Simulation summary

With r²SCAN+rVV10, we obtain for ZnGaAlTe₂Se₂ (space group P1, #1) an elastic stiffness constant C44 of 35.8 GPa, an elastic stiffness constant C55 of 35.3 GPa, an elastic stiffness constant C66 of 33.0 GPa, an elastic stiffness constant C14 of 0.1 GPa, an elastic stiffness constant C15 of -1.0 GPa and an elastic stiffness constant C16 of -0.6 GPa.